## MgNiO2 [R-3m], temperature: 300, grain: 20
Boltzmann equation in r2SCAN+U results
remark: without scattering by spins
mean lattice thermal conductivity at 300 K by the Boltzmann equation in r2SCAN+U: 25.81 W/(m K)
lattice thermal conductivity in its worst direction at 300 K by the Boltzmann equation in r2SCAN+U: 22.67 W/(m K)
ratio of the best direction's lattice thermal conductivity to the worst's at 300 K by the Boltzmann equation in r2SCAN+U: 1.21
mean lattice thermal conductivity in r2SCAN+U at 300 K in grains of 20 nm: 9.7 W/(m K)